formula & space group & system & theory & remark & atomic orbital magnetic moment (most magnetic element) [μ_B] \\
\hline
Y2Co5As2 & P4/mmm & on the lattice of Y2Co5P2 & DFT (r2SCAN) & doubtful & 0.036 \\